DFT results

Bi2O3 in #129 by optB86b-vdW -> formation energy from the elements -1.24 eV/atom [experimental value: Bi2O3 (P21/c): formation enthalpy = -573.9 kJ/mol]
SrSnS2 in #227 by r²SCAN -> formation energy from the elements -1.38 eV/atom
Sr4PtO6 in #167 by r²SCAN -> formation energy from the elements -2.49 eV/atom
AlBC in #63 by GGA-PBE -> formation energy from the elements 0.18 eV/atom
Ca3Al2Si2 in #71 by GGA-PBEsol -> formation energy from the elements -0.44 eV/atom
Cs2Cu3Se3 in #8 by GGA-PBEsol -> formation energy from the elements -0.55 eV/atom
LaPt in #63 by GGA-PBE -> formation energy from the elements -1.17 eV/atom [experimental value: formation enthalpy = -199 kJ/mol (298 K, high temperature calorimetry)]
CsNiMnF6 in #74 by r²SCAN -> formation energy from the elements -2.76 eV/atom
YZr2 in P6/mmm by r²SCAN -> formation energy from the elements 0.09 eV/atom
Na2HgI4 in P-42m by PBEsol+D3(BJ) (remark: doubtful: it includes the strain energy of another functional's geometry) -> formation energy from the elements -1.09 eV/atom
Mn12F23 in #44 by r2SCAN+U+rVV10 -> formation energy from the elements -2.85 eV/atom
MgMn2(BO3)2 in #18 by r²SCAN -> formation energy from the elements -2.46 eV/atom
Nb3B2 in P4/mbm by GGA-PBE -> formation energy from the elements -0.67 eV/atom
Ba2Fe2O5 in Pbam by r²SCAN -> formation energy from the elements -2.33 eV/atom
CaBiO2Br in #107 by r²SCAN -> formation energy from the elements -2.11 eV/atom
NaLi7Se4 in P-43m by GGA-PBEsol -> formation energy from the elements -1.20 eV/atom